Au(100) [Fm$\bar{3}$m]/Ca$_4$P$_2$O(001) [I4/mmm] interface | r2SCAN+rVV10 | shortest distance across: 2.55 Å | interface dipole: 2.41 eV
ScSi(001) [Cmcm]/SiO$_2$(10$\bar{1}$0) [P3$_2$21] interface | r2SCAN+rVV10 | shortest distance across: 1.76 Å
Zr$_5$Ge$_3$(10$\bar{1}$0) [P6$_3$/mcm]/ThO$_2$(110) [Fm$\bar{3}$m] interface, fit 2 | r2SCAN+rVV10 | shortest distance across: 2.25 Å | interface dipole: 2.78 eV
Fm-3m Rh(110) on R-3m Ba3V2O8(01-12) | r2SCAN+rVV10 | shortest distance across: 2.04 Å | interface dipole: 1.23 eV
PdCoO$_2$(01$\bar{1}$2) [R$\bar{3}$m]/CuRhO$_2$(10$\bar{1}$1) [R$\bar{3}$m] interface | r2SCAN+rVV10 | shortest distance across: 1.82 Å | interface dipole: -0.57 eV
R-3m PtCoO2(0001) on P-31m InSiTe3(0001) | r2SCAN+rVV10 | shortest distance across: 2.35 Å | interface dipole: 1.14 eV
Cd(0001) [P6$_3$/mmc]/Gd$_2$O$_3$(110) [Ia$\bar{3}$] interface | r2SCAN+rVV10 | shortest distance across: 2.29 Å | interface dipole: 1.68 eV
TiSi$_2$(001) [Cmcm]/BeO(10$\bar{1}$0) [P6$_3$mc] interface | r2SCAN+rVV10 | shortest distance across: 1.96 Å | interface dipole: 0.596 eV
IrGe$_4$(0001) [P3$_1$21]/HfS$_2$(0001) [P$\bar{3}$m1] interface | r2SCAN+rVV10 | shortest distance across: 2.39 Å | interface dipole: -0.49 eV
Al(100) [Fm$\bar{3}$m]/BaTiO$_3$(100) [Amm2] interface | r2SCAN+rVV10 | shortest distance across: 1.87 Å | interface dipole: 0.01 eV
WSi$_2$(101) [I4/mmm]/Sr$_3$P$_2$O$_8$(01$\bar{1}$5) [R$\bar{3}$m] interface, fit 2 | r2SCAN+rVV10 | shortest distance across: 1.82 Å | interface dipole: 1.78 eV
GaAsO$_4$(0001) [P3$_1$21]/NaNO$_3$(0001) [R$\bar{3}$c] interface | r2SCAN+rVV10 | shortest distance across: 1.95 Å
Mo$_5$Si$_3$(110) [I4/mcm]/GeO$_2$(10$\bar{1}$1) [P3$_1$21] interface | r2SCAN+rVV10 | shortest distance across: 2.20 Å | interface dipole: -0.0802 eV
Ta$_2$O$_5$(100) [C2/c]/ZnAl$_2$O$_4$(111) [Fd$\bar{3}$m] interface | r2SCAN+rVV10 | shortest distance across: 1.81 Å
BaCu$_2$O$_2$(001) [I4$_1$/amd]/NaInSe$_2$(10$\bar{1}$4) [R$\bar{3}$m] interface | r2SCAN+rVV10 | shortest distance across: 2.16 Å
PdCu$_3$(111) [Pm$\bar{3}$m]/MoSe$_2$(0001) [P6$_3$/mmc] interface | r2SCAN+rVV10 | shortest distance across: 2.51 Å | interface dipole: 0.41 eV